Calculated properties

When AcThO2N (P-3m1) is calculated with r²SCAN+rVV10, the cell volume V is 169.8 Å³, the number of atoms in the cell is 10 and the volume per atom is 16.98 Å³. When LuAlO3 (#12) is calculated with MACE-MPA-0 (machine-learned potential), the volume of the conventional unit cell is 228.5 Å³ and the number of formula units Z is 4. We ran PBEsol on ScCuSSe (#12) and found that its volume of the unit cell is 302.6 Å³ and its number of formula units Z is 4. We ran r2SCAN on SiBC2 (#115) and found that its volume of the conventional unit cell (Z = 1) is 34.12 Å³. When Pd7SnSb2As2 (I4/mmm) is calculated with r2SCAN, the unit-cell volume is 464.4 Å³, the number of atoms in the cell is 24 and the volume per atom is 19.35 Å³. We ran r²SCAN-L on TiZrCu (#107) and found that its volume of the unit cell (6 atoms) is 104.0 Å³. When Hf2SiN (#194) is calculated with MACE-MPA-0 (machine-learned potential), the volume of the unit cell is 120.1 Å³ and the number of atoms in the cell is 8. When CoAuIn3 (#156) is calculated with r²SCAN+rVV10, the conventional cell volume is 96.23 Å³, the number of formula units Z is 1 and the volume per atom is 19.25 Å³.